Simulation summary

| Formula | Space group | Case | measured | Functional | Result |
|---|---|---|---|---|---|
| TiNbC | P3m1 | - | - | PET-OMAD-S (machine-learned potential) | lowest ω_opt(Γ) (< 0 if imaginary) 212.3 cm⁻¹ |
| Ba2SrSn2O7 | I4/mmm | - | - | r2SCAN with independent particles and HSE06's gap, at 589 nm | double refraction at 589 nm (if that is longer than the direct-gap wavelength) 0.023; refractive index at 589 nm (for photon energies below the direct gap) 1.97 |
| WMo4Te4Se6 | Cm | - | - | PBEsol | calculated minimum direct energy gap 1.16 eV |
| LaPd2 | P6/mmm | - | - | PW91 | calculated band gap E_g 0.0 eV |
| AgCu2Sn | P-6m2 | - | - | r2SCAN | lattice parameter a 4.116 Å; length of lattice vector c 4.836 Å; density 8.276 g/cm3; nearest-neighbor distance averaged over all atoms 2.540 Å |
| ZnBi2Se4 | R-3m | - | - | PBE+D3(BJ) | lattice parameter a 4.044 Å; length of lattice vector c 37.52 Å; density 7.494 g/cm3; nearest-neighbor distance averaged over all atoms 2.780 Å; average interlayer spacing 12.51 Å |
| Hf2ZrCN2 | P3m1 | - | - | PET-OMat-S (machine-learned potential) | elastic constant C44 164.5 GPa; isotropic Poisson ratio (VRH) 0.230; polycrystalline longitudinal sound velocity 6.238 km/s; transverse elastic wave velocity in the polycrystal 3.692 km/s; Debye temperature (elastic) 529.5 K |
| Y2ZnHg | Fm-3m | - | - | PBEsol | transverse elastic wave velocity in the polycrystal 1.995 km/s; Debye temperature (elastic) 232.2 K |
| Hg2Br3Cl | Pmc21 | - | - | r2SCAN+rVV10 | atomic volume 31 Å³ per atom |
| MgHgP2S6 | R3 | - | - | r2SCAN+rVV10 | energy separation to the next band at the valence band maximum 0.51 eV |
| HfZrNb2N4 | I-4m2 | - | - | PBEsol | lowest ω_opt(Γ) (< 0 if imaginary) 114.6 cm⁻¹ |
| HfZrGe2O8 | I-4 | Bi on the Ge site (site 1 of 2), substitution level 1/4 | - | r2SCAN | net spin magnetic moment per cell 1 μ_B; maximum local spin moment 0.172 μ_B |
| LiReO4 | F-43m | - | LiReO4 (phase not stated): density 4.61 g/cm³ | r2SCAN | density 2.84 g/cm3; E_compound − E_competing phases 21 meV atom⁻¹; E_coh 5.39 eV atom⁻¹ |
| AlBN2 | R3m | under biaxial strain of +3% in the (0001) plane, other dimensions fixed | - | LDA | electron effective mass m* 0.40 m_e |
| SrAl2Se4 | Cccm | - | - | an estimate of Eu²⁺'s light (r2SCAN+U ΔSCF and a learned potential's force constants, scaled to measurement) | predicted 5d → 4f emission energy E_em of Eu²⁺ 2.75 eV |
| LiGa3 | Pm-3m | on the lattice of ScGa3 | - | PBEsol | calculated band gap E_g 0.0 eV |
| Sc2GaO3(BO3) | C2/m | - | - | PBEsol | density 3.98 g/cm3 |
| Gd2YbTlN | P4/mmm | - | - | r2SCAN | shear modulus G 61.5 GPa; Young's modulus E 148 GPa |
| Bi2GeTe4 | P-3m1 | - | - | r2SCAN, of the electrons alone, at long wavelengths | refractive index anisotropy (Δn) 1.874; n 4.697 |
| V3NbO10 | Amm2 | - | - | PET-OMat-S (machine-learned potential) | highest zone-center phonon frequency of the computed cell 941.4 cm⁻¹ |
| LiScS2 | R-3m | at 2 GPa | - | PBEsol | hole effective mass (harmonic mean over directions) 0.486 m_e |
| CsMnCrSe2 | P42/mmc | - | - | r2SCAN | net magnetic moment μ 0.0 μB/atom |
| TiMo2 | I4/mmm | - | - | PBE | lowest ω_opt(Γ) (< 0 if imaginary) 217.2 cm⁻¹ |
| TlMnF4 | C2/c | double counting: following, kelvin: 600 | - | PBEsol+DMFT at 600 K | magnetic-ion contribution to the states at the poorer edge of the DMFT gap (0 if there is no gap or a wide band sets it) 1 % |
| inverse Heusler Fe2NiSi | - | - | - | r2SCAN | atomic volume 11 Å³ per atom |
| W2ReMoS7Se | Pm | - | - | PBE+D3(BJ) | formation energy -0.8 eV atom⁻¹ |
| antiperovskite Sc3InC | Pm-3m | - | - | PBEsol | bulk modulus K 105 GPa |
| Bi2ScO4Br | P4/mmm | - | - | vdW-DF-cx | density 7.80 g/cm3 |
| BaLaFe7 | R-3m | - | - | r2SCAN | density 7.17 g/cm3; E_compound − E_competing phases 360 meV atom⁻¹; E_coh 3.93 eV atom⁻¹; Fermi-level density of states 0.77 per eV per atom |
| PbCN2 | C2/m | - | - | r2SCAN+rVV10 | m*_DOS,e 0.70 m_e; lightest principal electron mass 0.44 m_e; heaviest principal electron mass 1.17 m_e; energy separation to the next conduction band at the CBM 1.59 eV; hole density-of-states effective mass 1.88 m_e; hole effective mass in the lightest direction 0.33 m_e |
| AgSn3P4 | Pm-3m | - | - | PBEsol | atomic volume 20 Å³ per atom |
| Li2Mn5Ga3Al2 | P4/mmm | - | - | r2SCAN | calculated band gap E_g 0.0 eV |